Computed values

compound, symmetry, case, functional, result
YLuO3 (yttrium lutetium oxide), P-3m1, 4 + 4 superlattice, PBE, ρ_calc 7.839 g cm⁻³; average distance from each atom to its closest neighbor 2.249 Å; lattice parameter a 3.618 Å; unit-cell parameter c 23.31 Å; mean separation ⟨d⟩ between yttrium and its 7 closest neighbors 2.372 Å; mean separation ⟨d⟩ between lutetium and its 7 closest neighbors 2.335 Å
KSrTiRuO6, F-43m, -, r²SCAN, ρ_calc 5.20 g cm⁻³; atomization energy per atom 5.50 eV per atom
Br2Ra2RbSb, P-3m1, -, r2SCAN+rVV10, ρ_calc 5.19 g cm⁻³; energy above the convex hull of competing phases 27 meV per atom; atomization energy per atom 3.43 eV per atom
B2 CoAl, Pm-3m, +0.75% uniaxial strain along [110], EAM (force field), lowest ω_opt(Γ) (< 0 if imaginary) 362.5 cm-1
CuHSiYb, P4/nmm, -, PBE, ρ_calc 7.92 g cm⁻³; energy above the convex hull of competing phases 53 meV per atom; atomization energy per atom 3.48 eV per atom; DOS at the Fermi level 0.60 per eV per atom
Li3Ni2MnO6 (lithium nickel manganese oxide), C2/m, -, r²SCAN, ρ_calc 4.73 g cm⁻³; energy above the convex hull of competing phases 38 meV per atom; atomization energy per atom 4.66 eV per atom; DOS at the Fermi level 0.32 per eV per atom
NaTl3Mo2O8 (sodium thallium molybdenum oxide), P-3m1, -, r²SCAN, average volume per atom 17.8 Å^3/atom
CsAuI2 (cesium gold iodide), I41/amd, -, r²SCAN, average volume per atom 47.9 Å^3/atom